[HSE06] Au₄Zr in I4/m, +2% biaxial strain in the (001) plane, other dimensions held: density of states within about 0.2 eV of the Fermi level = 0.254 states/eV per atom, energy relative to the unstrained cell = 12.93 meV/atom, mean in-plane stress, positive in tension = 5.510 GPa
[r2SCAN+U] MoLa₂O₅ in P4/m: mean Bader basin volume (La) = 18.9 Å³, mean Bader basin volume (Mo) = 11.9 Å³, mean Bader basin volume (O) = 14.6 Å³
[r2SCAN+rVV10] Sn₆SbTe₃Se₂ in C2/m: mean Bader charge (Sn) = 0.71 e, mean Bader charge (Sb) = -0.54 e, mean Bader charge (Te) = -0.65 e, mean Bader charge (Se) = -0.88 e
[MS-B86bl] ZnRu₂V in P4/mmm, -1.5% uniaxial strain along [110]: calculated band gap = 0.0 eV
[r2SCAN] Y8RuAg2 in C2/m: states at the Fermi level per eV per atom of its element (Y 4d) = 0.70, states at the Fermi level per eV per atom of its element (Ru 4d) = 0.20, states at the Fermi level per eV per atom of its element (Ag 4d) = 0.047
[r2SCAN+rVV10 shifted to the HSE06 gap] MgY₄Se₇ in Cm: refractive index at 589 nm (at 33° from c) = 2.83, refractive index at 589 nm (at 18° from a) = 2.90, refractive index at 589 nm (along b) = 3.00
[DD-RSH-CAM] B-type Sc2O3 in C2/m, C on O's site, site 2a at 0 0 0 (remark: further charges may be stable): transition level above valence band (-1/-2) = 3.86 eV, transition level below conduction band (-1/-2) = 2.57 eV
[r2SCAN] Mg₄ScBa in F4̄3m: mean Bader charge (Ba) = 0.85 e, mean Bader charge (Sc) = 0.77 e, mean Bader charge (Mg) = -0.40 e